| Formula | Space group | Theory | Magnetic moment per formula unit [μB] |
|---|---|---|---|
| orthorhombic ScInS3 | Fddd | r²SCAN+rVV10 | 0.00 |